First-principles data

Compound, Symmetry, Functional, Remark, Result
tetragonal Lu3ScIn4, I4/mmm, PET-MAD-S 1.6 (machine-learned potential), -, unit cell volume 385.6 Å³; number of atoms in the cell 16
monoclinic mercury(II) sulfate, C2/c, r2SCANh, -, unit cell volume (24 atoms) 326.2 Å³; volume per atom 13.59 Å³
tetragonal ScPd5As, P4/mmm, DFT-LDA, -, unit cell volume (7 atoms) 107.1 Å³
orthorhombic Ba4CaLaFe6O16, Pmmm, r2SCAN+U, -, unit cell volume 366.2 Å³; number of atoms in the cell 28
tetragonal CsSn4As3, P4/mmm, PET-MAD-S 1.6 (machine-learned potential), doubtful: it relaxed to a cell whose proportions differ from the given one's by over 8%, unit cell volume (8 atoms) 255.3 Å³
hexagonal Ti2TaCu6, P6/mmm, optB88-vdW, -, unit cell volume 120.3 Å³; number of atoms in the cell 9
triclinic In6SnO7(OH)7, P1, r2SCAN meta-GGA, -, unit cell volume 570.1 Å³; number of atoms in the cell 56
hexagonal CsPbCO3F, P-6m2, r2SCAN-L, -, unit cell volume 126.6 Å³; number of atoms in the cell 7
hexagonal TbPtSi, P63/mmc, DFT (PBE), -, unit cell volume 121.7 Å³; number of atoms in the cell 6
trigonal WNbSe2Te2, P3m1, PBE+D3(BJ), -, unit cell volume (6 atoms) 136.2 Å³
orthorhombic Rb2TaCl3F, Immm, HSE06 hybrid DFT, -, unit cell volume (14 atoms) 353.8 Å³
monoclinic ordered Sn0.25Si0.25Ge0.5, Cm, r2SCAN meta-GGA, -, unit cell volume 395.5 Å³; number of atoms in the cell 16
rock-salt LiBr, Fm-3m, DFT-LDA, -, unit cell volume (8 atoms) 149.7 Å³
monoclinic FeCo3B4, Cm, DFT (PBEsol), -, unit cell volume 121.6 Å³; number of atoms in the cell 16
rhombohedral Hf3O, R32, DFT (PBEsol), doubtful, "unit cell volume (hexagonal axes, Z = 12) 798.9 Å³; volume per atom 16.64 Å³"
tetragonal K2La2Sn3O10, I4/mmm, DFT (PBE), -, unit cell volume 514.3 Å³; number of formula units Z 2